| compound | space group | method | result |
|---|---|---|---|
| Pd<sub>5</sub>SnSi | P4/mmm, tetragonal | HSE06 | conventional cell volume (7 atoms) 109.0 Å³ |
| TiPdZnAl | F-43m, cubic | r2SCAN+SOC | conventional cell volume 237.3 Å³; number of atoms in the cell 16 |
| CdFe<sub>2</sub>Te<sub>4</sub> | I-4, tetragonal | r2SCAN+rVV10 | conventional cell volume (14 atoms) 431.9 Å³ |
| BaCaO2 | R-3m | r2SCANh | conventional cell volume (hexagonal axes) 206.6 Å³; number of atoms in the cell 12 |
| MoZn<sub>4</sub>In<sub>8</sub>Sn<sub>3</sub>Sb<sub>15</sub>O | Pm, monoclinic | r2SCAN+rVV10 | conventional cell volume 994.6 Å³; number of formula units Z 1 |
| Co<sub>2</sub>GaSn<sub>3</sub> | Fmm2, orthorhombic | PBEsol | conventional cell volume 401.9 Å³; number of atoms in the cell 24 |
| Li2AgSi | F-43m | r2SCAN+rVV10 | conventional cell volume (16 atoms) 226.6 Å³ |
| SrHfPt | P4/nmm, tetragonal | LDA | conventional cell volume 152.6 Å³; number of formula units Z 2 |
| HfGa<sub>2</sub>Al | I4/mmm, tetragonal | LDA | conventional cell volume 128.3 Å³; number of formula units Z 2; volume per atom 16.04 Å³ |
| NaScNp2O8 | Cmmm, No. 65 | r2SCAN | conventional cell volume 319.7 Å³; number of atoms in the cell 24 |
| Ca<sub>2</sub>CuAg | Amm2, orthorhombic | PBEsol | conventional cell volume (8 atoms) 195.1 Å³ |
| ScYGaN<sub>3</sub> | Cm, monoclinic | LDA | conventional cell volume 325.1 Å³; number of formula units Z 4 |
| Ge<sub>2</sub>TeS | P4/mmm, tetragonal | PBE | conventional cell volume (4 atoms) 95.22 Å³; volume per atom 23.80 Å³ |
| Y<sub>2</sub>Sc<sub>2</sub>Se<sub>3</sub>S | Pm, monoclinic | HISS | conventional cell volume 170.1 Å³; number of formula units Z 1; volume per atom 21.27 Å³ |
| AlGa<sub>3</sub>PBi<sub>2</sub>Sb | Cm, monoclinic | PET-MAD-S 1.6 (machine-learned potential) | conventional cell volume 447.4 Å³; number of formula units Z 2 |
| SrCd<sub>2</sub>Sb<sub>2</sub> | P-3m1, trigonal | vdW-DF2 | conventional cell volume 171.8 Å³; number of formula units Z 1; volume per atom 34.36 Å³ |
| O3-NaScO<sub>2</sub> | - | r2SCAN+rVV10 | conventional cell volume (hexagonal axes) 138.2 Å³; number of atoms in the cell 12 |
| C<sub>6</sub>H<sub>10</sub>O<sub>3</sub> | C2/c, monoclinic | r2SCAN+rVV10 | conventional cell volume (Z = 8) 1176 Å³ |
| Cs<sub>3</sub>La<sub>2</sub>ScS<sub>6</sub> | Cm, monoclinic | WC | conventional cell volume 705.8 Å³; number of formula units Z 2 |
| Ni5AlTe2 | I4/mmm | r2SCAN+rVV10 | conventional cell volume 256.8 Å³; number of atoms in the cell 16 |
| Cs2NbSeS2 | C2/m | r2SCAN+rVV10 | conventional cell volume 866.4 Å³; number of atoms in the cell 24 |
| ZrPtGe | Pnma, orthorhombic | r2SCAN | conventional cell volume (12 atoms) 205.5 Å³; volume per atom 17.13 Å³ |
| TlSc<sub>2</sub>InS<sub>4</sub> | R-3m, rhombohedral | r2SCAN+rVV10 | conventional cell volume (hexagonal axes, 24 atoms) 546.2 Å³ |
| Rb<sub>2</sub>Ir<sub>2</sub>PtGe<sub>3</sub> | P-42m, tetragonal | r2SCAN | conventional cell volume 870.7 Å³; number of atoms in the cell 32; volume per atom 27.21 Å³ |